Calculated properties

| crystal | space group | theory | DOS near E_F (about ±0.2 eV) [states/eV per atom] |
|---|---|---|---|
| CaP6 | Pm-3m | PBEsol | 0.457 |